DFT results

With r2SCAN+rVV10, we obtain for K4AuOBr (Cmcm) an EFG V_zz (O) of 1.33 ×10²¹ V/m², an O quadrupolar asymmetry parameter η_Q of 0.01, an absolute value of eQV_zz/h at the oxygen nucleus of 0.826 MHz, a highest nuclear quadrupole resonance frequency of oxygen of 0.248 MHz, an EFG V_zz (Br) of -1.95 ×10²¹ V/m² and a Br quadrupolar asymmetry parameter η_Q of 0.03. With r2SCAN meta-GGA, we obtain for Zr4In3 (P6/mmm) an EFG V_zz (In) of -12.3 ×10²¹ V/m², an In quadrupolar asymmetry parameter η_Q of 0.71, an absolute value of eQV_zz/h at the indium nucleus of 230 MHz and a highest nuclear quadrupole resonance frequency of indium of 36.7 MHz. With r2SCAN meta-GGA, we obtain for Sc3ZrN4 (Cmmm) an EFG V_zz (Zr) of -0.97 ×10²¹ V/m², a Zr quadrupolar asymmetry parameter η_Q of 0.32, an absolute value of eQV_zz/h at the zirconium nucleus of 4.12 MHz and a highest nuclear quadrupole resonance frequency of zirconium of 1.21 MHz. Calculations on CrGeON (P4/mmm) with r2SCAN meta-GGA yield an EFG V_zz (Cr) of 1.98 ×10²¹ V/m², a Cr quadrupolar asymmetry parameter η_Q of 0.00, an absolute value of eQV_zz/h at the chromium nucleus of 7.18 MHz, a highest nuclear quadrupole resonance frequency of chromium of 3.59 MHz, an EFG V_zz (Ge) of 6.89 ×10²¹ V/m² and a Ge quadrupolar asymmetry parameter η_Q of 0.00. Calculations on Cs3K2CuSb2 (R-3m) with r2SCAN+rVV10 yield an EFG V_zz (K) of 0.70 ×10²¹ V/m², a K quadrupolar asymmetry parameter η_Q of 0.00, an absolute value of eQV_zz/h at the potassium nucleus of 1.02 MHz, a highest nuclear quadrupole resonance frequency of potassium of 0.510 MHz, an EFG V_zz (Cu) of -9.13 ×10²¹ V/m² and a Cu quadrupolar asymmetry parameter η_Q of 0.00. With r2SCAN meta-GGA, we obtain for Li2Pt3B (P4332) an EFG V_zz (Li) of -0.10 ×10²¹ V/m², a Li quadrupolar asymmetry parameter η_Q of 0.00, an absolute value of eQV_zz/h at the lithium nucleus of 0.096 MHz, a highest nuclear quadrupole resonance frequency of lithium of 0.048 MHz, an EFG V_zz (B) of -0.76 ×10²¹ V/m² and a B quadrupolar asymmetry parameter η_Q of 0.00. Calculations on C4H8K2N4NiO10 (P21/c) with r2SCAN+U+rVV10 yield an EFG V_zz (K) of -1.78 ×10²¹ V/m², a K quadrupolar asymmetry parameter η_Q of 0.95, an absolute value of eQV_zz/h at the potassium nucleus of 2.59 MHz, a highest nuclear quadrupole resonance frequency of potassium of 1.48 MHz, an EFG V_zz (Ni) of -22.6 ×10²¹ V/m² and a Ni quadrupolar asymmetry parameter η_Q of 0.09. Calculations on ZnSn2Bi (R3m) with r2SCAN+rVV10 yield an EFG V_zz (Zn) of 3.28 ×10²¹ V/m², a Zn quadrupolar asymmetry parameter η_Q of 0.00, an absolute value of eQV_zz/h at the zinc nucleus of 9.69 MHz, a highest nuclear quadrupole resonance frequency of zinc of 2.91 MHz, an EFG V_zz (Bi) of 19.3 ×10²¹ V/m² and a Bi quadrupolar asymmetry parameter η_Q of 0.00. With r2SCAN meta-GGA, we obtain for SrCu2GaS4 (I-42m) an EFG V_zz (S) of -9.82 ×10²¹ V/m², a S quadrupolar asymmetry parameter η_Q of 0.01, an absolute value of eQV_zz/h at the sulfur nucleus of 16.5 MHz and a highest nuclear quadrupole resonance frequency of sulfur of 8.24 MHz. Calculations on Sr2Pt4Sn3As (P-4m2) with r2SCAN meta-GGA yield an EFG V_zz (Sr) of -0.91 ×10²¹ V/m², a Sr quadrupolar asymmetry parameter η_Q of 0.22, an absolute value of eQV_zz/h at the strontium nucleus of 6.72 MHz, a highest nuclear quadrupole resonance frequency of strontium of 1.12 MHz, an EFG V_zz (As) of -8.63 ×10²¹ V/m² and an As quadrupolar asymmetry parameter η_Q of 0.00. Calculations on MnFe14Zn (Cmmm) with r2SCAN meta-GGA yield an EFG V_zz (Mn) of 2.47 ×10²¹ V/m², a Mn quadrupolar asymmetry parameter η_Q of 0.67, an absolute value of eQV_zz/h at the manganese nucleus of 19.7 MHz, a highest nuclear quadrupole resonance frequency of manganese of 5.51 MHz, an EFG V_zz (Zn) of 0.46 ×10²¹ V/m² and a Zn quadrupolar asymmetry parameter η_Q of 0.23. With r2SCAN meta-GGA, we obtain for Ba(OH)F (Pmn21) an EFG V_zz (F) of 0.76 ×10²¹ V/m² and a F quadrupolar asymmetry parameter η_Q of 0.02.